First-principles data

Q: What does DFT (r2SCAN) give for Ca3Ir4Si4 (I-43m)?
A: The unit cell volume is 408.8 Å³ and the number of atoms in the cell is 22.

Task: estimate the DFT (r2SCAN) result for Ta2Te2Se (Pm).
Answer: volume of the conventional unit cell 264.7 Å³, number of formula units Z 2 and volume per atom 26.47 Å³

Task: estimate the hybrid DFT (HSE06) result for the actinium thallium telluride AcTlTe2 (R-3m).
Answer: unit cell volume (hexagonal axes, 12 atoms) 488.5 Å³ and volume per atom 40.71 Å³

Q: What does r2SCAN+rVV10+SOC give for InSbSeTe2 (R3m)?
A: The unit cell volume (hexagonal axes, Z = 3) is 452.3 Å³.

Q: What does DFT (LDA) give for NiAs-type SnCu?
A: The unit-cell volume is 71.03 Å³, the number of atoms in the cell is 4 and the volume per atom is 17.76 Å³.

Task: estimate the DFT (r2SCAN) result for MgPd2In2 (P-3m1).
Answer: unit cell volume 96.55 Å³ and number of formula units Z 1

Q: What does PET-OMat-S (machine-learned potential) give for LiMg2 (P-3m1)?
A: The cell volume V is 130.4 Å³ and the number of formula units Z is 2.

Q: What does DFT-PBEsol give for the indium gallium yttrium nitride InGa2Y3N6 (Amm2)?
A: The cell volume is 353.3 Å³, the number of formula units Z is 2 and the volume per atom is 14.72 Å³.

Q: What does r2SCAN+U give for MnPdPt2O6 (P2/m)?
A: The conventional cell volume is 113.6 Å³ and the number of atoms in the cell is 10.

Task: estimate the PET-OMat-S (machine-learned potential) result for the Mg-In-Ga compound Mg7In2Ga2 (C2/m).
Answer: volume of the conventional unit cell (Z = 2) 491.0 Å³

Q: What does r2SCAN+rVV10 give for GdAg15Hg8CdGe7Te16Se16 (P1)?
A: The cell volume (Z = 1) is 1813 Å³.

Q: What does N12-SX give for the mercury lead sulfide Hg3PbS4 (P-43m)?
A: The volume of the unit cell is 224.9 Å³ and the number of formula units Z is 1.

Q: What does DFT (r2SCAN) give for monoclinic Ga2O3?
A: The unit-cell volume is 210.1 Å³ and the number of atoms in the cell is 20.

Task: estimate the optB86b-vdW result for the W-Al compound WAl (Cmme).
Answer: unit cell volume 125.7 Å³ and number of formula units Z 4

Q: What does hybrid DFT (HSE06) give for InGaAs2 (P4/nmm)?
A: The unit cell volume (8 atoms) is 177.3 Å³ and the volume per atom is 22.17 Å³.

Task: estimate the PET-OMAD-S (machine-learned potential) result for SrGe2 (P-3m1).
Answer: unit cell volume 74.00 Å³, number of formula units Z 1 and volume per atom 24.67 Å³

Task: estimate the GFN1-xTB (tight binding) result for ordered In0.25Ga0.75N (P6_3mc).
Answer: volume of the conventional unit cell 221.7 Å³, number of atoms in the cell 16 and volume per atom 13.86 Å³

Q: What does PBE+D3 give for the magnesium telluride MgTe (P6_422)?
A: The unit-cell volume is 180.4 Å³ and the number of formula units Z is 3.

Task: estimate the DFT-PBEsol result for the Fe-Co compound Fe7Co (Cmmm).
Answer: cell volume V (16 atoms) 175.1 Å³

Q: What does DFT-PBEsol give for antiperovskite Sc3InN (Pm-3m)?
A: The unit cell volume (5 atoms) is 86.09 Å³ and the volume per atom is 17.22 Å³.

Task: estimate the r2SCAN+D4 result for NbO2 (P21/c).
Answer: cell volume V 140.0 Å³ and number of atoms in the cell 12

Q: What does DFT (LDA) give for the lead cadmium sulfide Pb2CdS3 (I4/mmm)?
A: The unit-cell volume (12 atoms) is 276.8 Å³ and the volume per atom is 23.07 Å³.

Q: What does Stillinger-Weber (force field) give for Zn2SeS (P-4m2)?
A: The unit-cell volume is 85.91 Å³ and the number of atoms in the cell is 4.

Task: estimate the DFT (r2SCAN) result for the lanthanum tantalum oxide LaTaO4 (P4/nbm).
Answer: volume of the unit cell (Z = 2) 166.9 Å³